When CsSbF6 in R-3 is calculated with DFT-r2SCAN (remark: without LO-TO splitting), the highest phonon wavenumber at q = 0 (without LO–TO splitting) is 636 cm⁻¹.
We ran DFT-PBE on anatase (TiO2) and found that its direction-averaged hole mass mh (harmonic mean) is 1.492 m₀. As measured, it has a hole mass of 0.8 m_e (anatase, 298 K).